Computed values

1. Sc4Te4Se (C2/m), (31-2) surface, ending in Sc over Sc2Te4Se: r2SCAN+rVV10 scalar surface stress ½ Tr f (positive if tensile) 1.2 N/m
2. CePt(010) slab (Cmcm), top layer Ce, then Pt: DFT (r2SCAN) scalar surface stress ½ Tr f (positive if tensile) 1.3 N/m
3. Zr6CoAl2(10-10) slab (P-62m), top layer Zr, then Al: DFT (r2SCAN) scalar surface stress ½ Tr f (positive if tensile) 1.5 N/m
4. La5Si4(110) slab (P41212), top layer half a plane of La, then 2 Si: DFT (r2SCAN) scalar surface stress ½ Tr f (positive if tensile) 1.4 N/m
5. A15 Mo3Pt(100) slab, top layer half a plane of Mo, then Mo2Pt: DFT (r2SCAN) scalar surface stress ½ Tr f (positive if tensile) 2.6 N/m
6. PuRu3B2 (P6/mmm), (11-20) surface, ending in half a plane of Ru over PuRuB2: DFT (r2SCAN) scalar surface stress ½ Tr f (positive if tensile) -0.2 N/m
7. lead zirconate(010) slab (Pbam), top layer half a plane of O, then O: DFT (r2SCAN) scalar surface stress ½ Tr f (positive if tensile) 0.2 N/m
8. Y4Si3(100) slab (I-43d), top layer half a plane of Si, then 2 Y: DFT (r2SCAN) scalar surface stress ½ Tr f (positive if tensile) 0.5 N/m
9. Pd3Zn5(221) slab (Cmmm), top layer PdZn, then PdZn3: DFT (r2SCAN) scalar surface stress ½ Tr f (positive if tensile) 2.6 N/m
10. cesium iodate(11-20) slab (R3m), top layer O, then CsIO: DFT (r2SCAN) scalar surface stress ½ Tr f (positive if tensile) 0.0 N/m
11. UAsP(101) slab (P4/nmm), top layer P, then As: DFT (r2SCAN) scalar surface stress ½ Tr f (positive if tensile) 0.7 N/m
12. strontium bismuth tantalate(100) slab (Cmc21), top layer O, then Bi: r2SCAN+rVV10 scalar surface stress ½ Tr f (positive if tensile) -0.2 N/m
13. NiV2S4(40-1) slab (C2/m), top layer half a plane of NiS2, then V: DFT (r2SCAN) scalar surface stress ½ Tr f (positive if tensile) 0.8 N/m
14. Ag2CuAsS4(110) slab (I-4), top layer half a plane of AgCu, then S: DFT (r2SCAN) scalar surface stress ½ Tr f (positive if tensile) 0.1 N/m
15. Ti4CO(110) slab (I41md), top layer 2 Ti, then CO: DFT (r2SCAN) scalar surface stress ½ Tr f (positive if tensile) 4.3 N/m
16. BaGaGe(10-10) slab (P63/mmc), top layer half a plane of Ba, then GaGe: DFT (r2SCAN) scalar surface stress ½ Tr f (positive if tensile) 0.6 N/m